Calculated properties

Within r2SCAN+U, CaSc2MoO6 [P1] is found to have a ⟨V_Bader⟩(Ca) of 11.6 Å³, a ⟨V_Bader⟩(Sc) of 8.6 Å³, a ⟨V_Bader⟩(Mo) of 11.2 Å³ and a ⟨V_Bader⟩(O) of 13.8 Å³.